First-principles data

crystal; symmetry; system; functional; a-axis lattice thermal conductivity of a single 100 nm grain [W m⁻¹ K⁻¹]; κ_L along b in a single 100 nm grain [W m⁻¹ K⁻¹]; c-axis lattice thermal conductivity of a single 100 nm grain [W m⁻¹ K⁻¹]
BiMn3(BO3)4; C2; at 300 K; r2SCAN+U; 3.7; 4.3; 2.2
ScSbTe3; Pnma; at T = 300 K; r2SCAN+rVV10; 0.53; 1.7; 0.29